Calculated properties

compound, symmetry, method, calculated electronic band gap [eV]
Ag3PdSc3O8, C2/m, HSE06, 2.24